Simulation summary

Calculations on GaAl4P2Sb2As (space group C2) with B3LYP (remark: doubtful: it includes the strain energy of another functional's geometry) yield an energy of mixing from GaAl4P2As3 and GaAl4P2Sb3 in the Imm2 structure of 13.87 meV/atom.